DFT results

When Li2BiNbO6 (R3) is calculated with r2SCAN, the cell volume V (hexagonal axes) is 330.0 Å³ and the number of formula units Z is 3.

When LiSrN (P42/mmc) is calculated with PET-MAD-S 1.6 (machine-learned potential), the cell volume V (Z = 2) is 108.2 Å³.